Q: What does r²SCAN give for Mg2PdTe2 (space group I-42d)?
A: The total spin moment per formula unit is 0.00 μB.

Task: estimate the rev-vdW-DF2 result for InGaSe2 (space group P3m1).
Answer: total spin moment per formula unit 0.00 μB